{"compound": "ZnSnN2", "space_group": "Pna21", "system": "on the lattice of ZnGeN2", "method": "DFT (r2SCAN)", "mean electron effective mass [m_e]": 0.12}
{"compound": "ScAgF4", "space_group": "P21/c", "method": "DFT (r2SCAN)", "mean electron effective mass [m_e]": 0.65}